First-principles data

| crystal | space group | system | theory | result |
|---|---|---|---|---|
| Cs₃Tb₂DyS₆ | C2/m, monoclinic | point defect Mg_Tb, defect formation energy minimized over growth conditions | r2SCAN+rVV10 with HSE06 band edges | formation energy with Fermi level in mid gap 0.68 eV |
| Ba₅Pt₂ | C2/c, monoclinic | - | r2SCAN | resistivity times mean free path along worst axis 68.1 ×10⁻¹⁶ Ω m² |
| C₂₃H₃₄O₃ | P1, triclinic | - | HSE06 | theoretical band gap 4.71 eV |
| Cd₃Zn₄O₇ | R3m, rhombohedral | - | HSE06 | theoretical band gap 1.31 eV |
| La₂FeCuN | P4/mmm, tetragonal | - | r2SCAN | resistivity times mean free path along worst axis 20.9 ×10⁻¹⁶ Ω m² |
| WCoRu₃ | Cm, monoclinic | - | r2SCAN | mean distance from the Co site to its 12 nearest neighbours 2.657 Å |
| Rb₂NaBiBr₆ | P2₁/c, monoclinic | - | r2SCAN+rVV10 | formation energy -1.52 eV per atom |
| C8H6AgN3O2 | P21/c | - | r2SCAN+rVV10 | mean electron effective mass 4.10 electron masses |